At the SOGGA level, CrMn2Ga in Fm-3m (remark: doubtful) shows a unit cell volume of 180.5 Å³ and a number of atoms in the cell of 16.
According to r2SCAN, Rh2As in Fm-3m has a cell volume V (Z = 4) of 184.9 Å³.
At the PBEsol level, tantalum(V) oxide (Ta2O5) in Cmmm shows a conventional cell volume (Z = 2) of 193.5 Å³ and a volume per atom of 13.82 Å³.
At the r²SCAN+rVV10 level, KCuZnAs4 in I-4m2 shows a unit cell volume of 326.8 Å³ and a number of formula units Z of 2.
According to r2SCAN, NaGaSe2O8 in C2/m has a unit cell volume (Z = 2) of 311.6 Å³.
According to r2SCAN, wurtzite-stannite CZGS has a volume of the conventional unit cell of 296.5 Å³ and a number of atoms in the cell of 16.
At the r2SCAN level, Mg2ZnCdPt2O8 in Imm2 shows a unit-cell volume (28 atoms) of 324.6 Å³ and a volume per atom of 11.59 Å³.
According to LAK, D8₈ Mn5Si3 has a unit cell volume (Z = 2) of 212.2 Å³ and a volume per atom of 13.26 Å³.
At the PET-MAD-S 1.6 (machine-learned potential) level, iron monosilicide (FeSi) in Pm-3m shows a cell volume V of 20.14 Å³ and a number of atoms in the cell of 2.
At the PET-OMAD-S (machine-learned potential) level, CsI in Fm-3m shows a cell volume of 444.4 Å³, a number of formula units Z of 4 and a volume per atom of 55.55 Å³.
At the r²SCAN+U+rVV10 level, strontium nickelate (SrNiO3) in R32 shows a unit-cell volume (hexagonal axes, Z = 9) of 513.9 Å³ and a volume per atom of 11.42 Å³.
According to r2SCAN, SrIr2Ge2 in Fmmm has a cell volume of 380.9 Å³ and a number of formula units Z of 4.